crystal & method & remark & computed slab gap [eV] \\
\hline
a-SiO$_{2}$/largely crystalline HfO$_{2}$ with a mixed DyO_x–LaO_x layer (50% Dy, 50% La) & r²SCAN with HSE06's opening & a learned potential made the glass; 4f levels left out & 4.992 \\